DFT results

crystal; space group; theory; remark; result
SnMnBaF6; P3, trigonal; r2SCAN+U and HSE06; signs depend on the cell's orientation; "piezoelectric tensor component e11 0.96 C/m²; piezoelectric tensor component e14 0.07 C/m²; piezoelectric tensor component e15 -0.19 C/m²; piezoelectric tensor component e22 0.11 C/m²; piezoelectric tensor component e31 -0.35 C/m²; piezoelectric tensor component e33 -0.60 C/m²"
WMgGdNaO6; P2_1, monoclinic; r2SCAN and HSE06; signs depend on the cell's orientation; "piezoelectric tensor component e14 0.00 C/m²; piezoelectric tensor component e16 0.37 C/m²; piezoelectric tensor component e21 0.55 C/m²; piezoelectric tensor component e22 0.55 C/m²; piezoelectric tensor component e23 0.51 C/m²; piezoelectric tensor component e25 -0.12 C/m²"
Ga2Bi2BaO7; C2, monoclinic; r²SCAN; signs depend on the cell's orientation; "piezoelectric tensor component e14 0.16 C/m²; piezoelectric tensor component e16 0.25 C/m²; piezoelectric tensor component e21 0.29 C/m²; piezoelectric tensor component e22 -0.05 C/m²; piezoelectric tensor component e23 0.55 C/m²; piezoelectric tensor component e25 0.08 C/m²"
Mg3MnTe4; Pmn21; r2SCAN+rVV10 and HSE06; signs depend on the cell's orientation; "piezoelectric tensor component e15 0.09 C/m²; piezoelectric tensor component e24 0.09 C/m²; piezoelectric tensor component e31 0.12 C/m²; piezoelectric tensor component e32 0.12 C/m²; piezoelectric tensor component e33 -0.23 C/m²"
AuSrBaSb; F-43m, cubic; r2SCAN+rVV10 and r2SCAN; signs depend on the cell's orientation; piezoelectric tensor component e14 0.09 C/m²
TeSe3O9; Cc; r²SCAN; signs depend on the cell's orientation; "piezoelectric tensor component e11 -1.14 C/m²; piezoelectric tensor component e12 -0.35 C/m²; piezoelectric tensor component e13 -0.09 C/m²; piezoelectric tensor component e15 -0.14 C/m²; piezoelectric tensor component e24 0.14 C/m²; piezoelectric tensor component e26 -0.40 C/m²"
NiAsF; P2_1, monoclinic; r2SCAN and PBEsol+U; signs depend on the cell's orientation; "piezoelectric tensor component e34 0.00 C/m²; piezoelectric tensor component e36 0.00 C/m²"